First-principles data

According to DFT-r2SCAN, Ba4Fe2S4I5 (space group I4/m) has a smallest cell that fits diamond(001) within 2% of 51 Å².